First-principles data

tetragonal LaScIn2 (#123) by r2SCAN -> energy above the hull (EAH) 29 meV atom⁻¹, atomization energy per atom 3.77 eV/atom, D(EF) 0.59 per eV per atom, band-structure Sommerfeld coefficient γ_band 5.52 mJ/(mol K²), calculated density 6.49 g cm⁻³
monoclinic VB3 (#12) by PBEsol+DMFT -> Sommerfeld coefficient γ 2.212 mJ/(mol K²)
amorphous hafnium aluminum oxynitride (Hf0.51Al0.49O1.411N0.23) by r²SCAN+rVV10 (remark: a learned potential made the glass) -> phonon entropy Sph (T = 300 K) 2.03 k_B per atom, ZPE 78.3 meV atom⁻¹
tetragonal NbZn2Ga (#123) by PBEsol+DMFT -> Sommerfeld coefficient γ 2.276 mJ/(mol K²)